Calculated properties

When Ga4Al4As6BiSb (Pm) is calculated with GFN1-xTB (tight binding), the unit cell volume (16 atoms) is 399.3 Å³ and the volume per atom is 24.96 Å³.